First-principles data

compound, symmetry, theory, result
CaCe₂Br₆, C2/m, r2SCAN+rVV10, electron mass within layers 19 m_e; electron density of states mass 18 m_e; effective density of conduction states at 300 K 1.9e+21 per cm³; distance to the next conduction band of its spin 0.00 eV; distance to the conduction bottom of the other spin 0.08 eV; hole mass 4.3 m_e
Bi₂N₂Se₃, P1̄, r2SCAN+rVV10, electron mass within layers 0.14 m_e; electron density of states mass 0.53 m_e; effective density of conduction states at 300 K 9.7e+18 per cm³; distance to the next conduction band 0.42 eV; hole mass 1.1 m_e; hole mass within layers 0.99 m_e
C₆H₁₈FeHgN₄Sb₂Se₅, P1̄, r2SCAN+rVV10, electron mass within layers 35 m_e; electron density of states mass 13 m_e; effective density of conduction states at 300 K 1.1e+21 per cm³; distance to the next conduction band of its spin 0.16 eV; hole density of states mass 18 m_e; effective density of valence states at 300 K 1.9e+21 per cm³
USeI, Pmmn, r2SCAN+rVV10, electron mass within layers 1.9 m_e; electron density of states mass 3.8 m_e; effective density of conduction states at 300 K 1.9e+20 per cm³; distance to the next conduction band of its spin 0.00 eV; hole density of states mass 23 m_e; effective density of valence states at 300 K 2.8e+21 per cm³
Y(NH₃)(BH₄)₃, Cmc2₁, r2SCAN+rVV10, electron mass within layers 0.65 m_e; electron density of states mass 1.6 m_e; effective density of conduction states at 300 K 5.3e+19 per cm³; distance to the next conduction band 0.00 eV; hole mass 2.2 m_e; hole mass within layers 1.6 m_e
Si₂Te₂I, P1̄, r2SCAN+rVV10, electron mass within layers 0.67 m_e; electron density of states mass 1.4 m_e; effective density of conduction states at 300 K 4.1e+19 per cm³; distance to the next conduction band 0.28 eV; hole mass 0.60 m_e; hole mass within layers 0.45 m_e
AlH₅, P2/m, r2SCAN+rVV10, electron mass within layers 0.28 m_e; electron density of states mass 0.91 m_e; effective density of conduction states at 300 K 2.2e+19 per cm³; distance to the next conduction band 2.48 eV; hole mass 0.78 m_e; hole mass within layers 0.53 m_e
Ca(BC₄N₄)₂·3H₂O, P1̄, r2SCAN+rVV10, electron mass within layers 11 m_e; electron density of states mass 9.9 m_e; effective density of conduction states at 300 K 7.9e+20 per cm³; distance to the next conduction band 0.01 eV; hole mass within layers 41 m_e; hole density of states mass 17 m_e
NpCCl, C2/m, r2SCAN+rVV10, electron mass within layers 1.0 m_e; electron density of states mass 2.9 m_e; effective density of conduction states at 300 K 1.2e+20 per cm³; distance to the next conduction band of its spin 0.38 eV; hole mass 3.1 m_e; hole mass within layers 2.2 m_e
MnScCl6, C2, r2SCAN+U+rVV10, electron mass within layers 3.2 m_e; electron density of states mass 2.4 m_e; effective density of conduction states at 300 K 9.1e+19 per cm³; distance to the next conduction band of its spin 3.03 eV; distance to the conduction bottom of the other spin 2.58 eV; hole mass 2.3 m_e
GeO, Pbcm, r2SCAN+rVV10, electron mass within layers 0.45 m_e; electron density of states mass 1.3 m_e; effective density of conduction states at 300 K 3.8e+19 per cm³; distance to the next conduction band 0.00 eV; hole mass 1.8 m_e; hole mass within layers 3.3 m_e